Calculated properties

Compound	Symmetry	Functional	Remark	Result
Ca4Hf3RuO12	P4/mmm	BEEF-vdW	another spin order may be lower	magnetic moment per formula unit 2.06 μB
hexagonal NbCrZn$_4$	P6$_3$/mmc	GGA-PBE	-	net magnetisation 0.00 μB per formula unit
cubic Ti$_2$FeCu$_3$Al$_2$	Pn$\bar{3}$m	r²SCAN	-	magnetic moment per formula unit 0.00 μB
trigonal CrTiSi$_3$C$_5$	P3m1	N12	another spin order may be lower	magnetic moment per formula unit 2.00 μB
monoclinic NbSeS	Cm	r²SCAN	-	total magnetic moment 0.00 μB/formula unit
monoclinic SmAlSF$_4$	P2$_1$/c	r²SCAN+rVV10	4f moments left out	total magnetic moment per formula unit 0.00 μB
α-NaMnO$_2$	C2/m	r²SCAN	-	total spin moment 0.00 μB per formula unit
LuAG (Lu$_3$Al$_5$O$_{12}$)	-	r²SCAN	-	total magnetic moment 0.00 μB per formula unit
tetragonal SnMoO$_4$	I4$_1$md	mBEEF	-	magnetic moment per formula unit 2.00 μB
Sc3AsSe	R3m	r²SCAN	the magnetic order is undecided	total magnetic moment 1.32 μB per formula unit
monoclinic Fe$_2$GaSb	P2$_1$	GGA-PBE	another spin order may be lower	total spin moment 2.66 μB/formula unit
monoclinic Ru$_4$Co$_2$CuNiAl$_4$	C2/m	GGA-PBE	another spin order may be lower	M$_{tot}$ per f.u. 2.26 Bohr magnetons
tetragonal Ca$_2$RhH$_5$	P4/nmm	r²SCAN	-	net magnetic moment 0.00 μB/formula unit
orthorhombic CaCuSn$_3$	Cmmm	r²SCAN+rVV10	-	net moment 0.00 μB/formula unit
tetragonal Ti$_2$CoAu	P4/mmm	r²SCAN	another spin order may be lower	magnetic moment 1.61 μB per formula unit
rhombohedral RbIrS$_2$	R$\bar{3}$m	r²SCAN+rVV10	-	magnetic moment 0.00 μB per formula unit